Hf3Ir2AuAl3 [P-62m, No. 189] by DFT-r2SCAN → PDOS(EF) of hafnium 5d orbitals per eV per atom of Hf 0.17, PDOS(EF) of iridium 5d orbitals per eV per atom of Ir 0.25, PDOS(EF) of gold 5d orbitals per eV per atom of Au 0.026, PDOS(EF) of aluminum 3p orbitals per eV per atom of Al 0.088
La7BCl12 [R-3, No. 148] by r²SCAN+rVV10 → PDOS(EF) of lanthanum 5d orbitals per eV per atom of La 0.53, PDOS(EF) of lanthanum 4f orbitals per eV per atom of La 0.061, PDOS(EF) of boron 2p orbitals per eV per atom of B 0.029, PDOS(EF) of chlorine 3p orbitals per eV per atom of Cl 0.020
AuGa [Cmcm, No. 63] by DFT-r2SCAN → PDOS(EF) of gold 5d orbitals per eV per atom of Au 0.074, PDOS(EF) of gallium 4s orbitals per eV per atom of Ga 0.093, PDOS(EF) of gallium 4p orbitals per eV per atom of Ga 0.35
LaNiZn [P-62m, No. 189] by DFT-r2SCAN → PDOS(EF) of lanthanum 5d orbitals per eV per atom of La 0.91, PDOS(EF) of lanthanum 4f orbitals per eV per atom of La 0.13, PDOS(EF) of nickel 3d orbitals per eV per atom of Ni 0.39, PDOS(EF) of zinc 3d orbitals per eV per atom of Zn 0.009